formula & symmetry & theory & mean atomic volume of the MLFF-optimized structure [Å3/atom] & formation energy ΔE_f with structures relaxed and evaluated by a machine-learned interatomic potential [eV atom⁻¹] & machine-learned force field energy above the hull of competing phases at MLFF-optimised geometries [meV per atom] \\
\hline
ScRu3Au & P1 & the learned potential PET-MAD, at its own relaxed structure and not DFT's & 15.67 & -0.305 & 92 \\
AgCuSbO₄ & P1̄ & the learned potential PET-MAD, at its own relaxed structure and not DFT's & 14.50 & -0.901 & 112 \\
SrSc₂O₄ & Pmmn & the learned potential PET-MAD, at its own relaxed structure and not DFT's & 14.41 & -3.620 & 46 \\